Simulation summary

AuNiCa$_{2}$N in #123 | PBEsol | conventional cell volume 87.30 Å³ | number of formula units Z 1 | volume per atom 17.46 Å³
Sn$_{2}$NCl in #166 | LDA | unit-cell volume (hexagonal axes, 12 atoms) 233.5 Å³
Al$_{8}$PtPd$_{3}$ in #221 | r²SCAN | cell volume V (Z = 1) 205.2 Å³ | volume per atom 17.10 Å³
SnZr$_{2}$C MAX phase | r²SCAN+rVV10 | unit cell volume 143.4 Å³ | number of formula units Z 2
NbLaBa$_{2}$O$_{6}$ in #12 | vdW-DF-cx | cell volume 320.8 Å³ | number of atoms in the cell 20
SrCuInS3 in Cmcm | MACE-MPA-0 (machine-learned potential) | unit cell volume 509.8 Å³ | number of atoms in the cell 24
In$_{2}$K$_{2}$AsP in #2 | PBEsol (remark: doubtful: it relaxed to a cell whose proportions differ from the given one's by over 8%) | unit cell volume (12 atoms) 352.8 Å³ | volume per atom 29.40 Å³
V$_{4}$Se$_{4}$Br$_{3}$Cl in #8 | r²SCAN+D3(BJ) | volume of the unit cell 542.5 Å³ | number of formula units Z 2
Cd4SSe2Te in Pc | PBEsol | conventional cell volume (16 atoms) 457.7 Å³ | volume per atom 28.61 Å³
Li3TaO4 in P2/c | r²SCAN | unit cell volume (48 atoms) 446.4 Å³ | volume per atom 9.300 Å³
CrB-type ScSi in Cmcm | HSE06 | cell volume V (8 atoms) 143.7 Å³
FeOCl-type ZrNI | vdW-DF3-opt2 | unit cell volume (Z = 2) 144.4 Å³
Cu in R-3m | CHGNet 0.3.0 (machine-learned potential) | conventional cell volume (hexagonal axes, 9 atoms) 106.4 Å³
C10H5F3N4S in P-1 | r²SCAN+rVV10 | unit-cell volume (46 atoms) 491.3 Å³
InAl3N2P2 in Pm | PBE | cell volume (8 atoms) 130.1 Å³ | volume per atom 16.26 Å³
MgLiH$_{3}$ in #161 | r²SCAN | conventional cell volume (hexagonal axes) 280.8 Å³ | number of atoms in the cell 30